Computed values

formula, space group, method, remark, result
beta-SbO2, "C2/c, monoclinic", PET-MAD-S 1.6 (machine-learned potential), -, volume of the conventional unit cell (24 atoms) 308.9 Å³
Ca2NH, P-3m1, r²SCAN+D3(BJ), -, volume of the conventional unit cell 63.81 Å³; number of formula units Z 1
GaAu3Te4, "I-42m, tetragonal", r2SCAN, -, volume of the conventional unit cell 479.4 Å³; number of atoms in the cell 16
CaSr7As4, "C2/m, monoclinic", HSE06, -, volume of the conventional unit cell (24 atoms) 784.4 Å³
AlGaSrS4, "P4/nbm, tetragonal", PET-OMat-S (machine-learned potential), -, volume of the conventional unit cell 340.3 Å³; number of formula units Z 2
MnNi2, Cmcm, MEAM (force field), not the ground state, volume of the conventional unit cell 137.6 Å³; number of formula units Z 4
In5Au2K3, "Ibam, orthorhombic", r2SCAN, -, volume of the conventional unit cell 1213 Å³; number of formula units Z 4; volume per atom 30.33 Å³
Zn2CaN2, "P-3m1, trigonal", rev-vdW-DF2, -, volume of the conventional unit cell 61.55 Å³; number of atoms in the cell 5
Cr2La2SiO9, "C2/m, monoclinic", PBE+U, -, volume of the conventional unit cell 691.0 Å³; number of formula units Z 4
VHf3O8, "Immm, orthorhombic", PBEsol, -, volume of the conventional unit cell (Z = 2) 280.6 Å³; volume per atom 11.69 Å³
KMn3AlO8, Cm, r²SCAN+U, -, volume of the conventional unit cell 269.6 Å³; number of atoms in the cell 26; volume per atom 10.37 Å³
Al2Ir2FeMnTi2, "P-4m2, tetragonal", PBEsol, -, volume of the conventional unit cell (8 atoms) 104.8 Å³; volume per atom 13.10 Å³
ZrHfO, "P3m1, trigonal", PBEsol, -, volume of the conventional unit cell (Z = 1) 46.11 Å³
KNa2YBr5Cl, P1, HSE06, -, volume of the conventional unit cell 331.0 Å³; number of formula units Z 1
Ni4SiGe3, "Pm, monoclinic", PET-OMat-S (machine-learned potential), -, volume of the conventional unit cell 106.1 Å³; number of atoms in the cell 8
ReV3, "Cmmm, orthorhombic", PET-OMat-S (machine-learned potential), -, volume of the conventional unit cell 109.6 Å³; number of formula units Z 2
CoFeW2P2, "Pmc2_1, orthorhombic", PBE, -, volume of the conventional unit cell 146.3 Å³; number of atoms in the cell 12; volume per atom 12.19 Å³
Ti2Ta2GeSi, "P4mm, tetragonal", HISS+SOC, -, volume of the conventional unit cell 93.83 Å³; number of formula units Z 1
Ni3CuScLa, "P3m1, trigonal", BEEF-vdW, -, volume of the conventional unit cell (6 atoms) 105.8 Å³
NaIn2Br3, Immm, PBEsol, -, volume of the conventional unit cell (Z = 2) 379.3 Å³; volume per atom 31.61 Å³
Al2NP, "P3m1, trigonal", PBE, -, volume of the conventional unit cell 61.04 Å³; number of atoms in the cell 4
PdNiSi2, "P4mm, tetragonal", r2SCAN, -, volume of the conventional unit cell 51.26 Å³; number of atoms in the cell 4
Zn2Ag2ZrSr, "P-3m1, trigonal", PBEsol, -, volume of the conventional unit cell (6 atoms) 128.0 Å³; volume per atom 21.34 Å³
Al2WN4, Cc, r2SCAN, -, volume of the conventional unit cell 728.6 Å³; number of atoms in the cell 56; volume per atom 13.01 Å³